First-principles data

When δ-molybdenum mononitride (P6₃mc) is calculated with optB88-vdW, the m_spin(Mo) is 0.00 μ_B.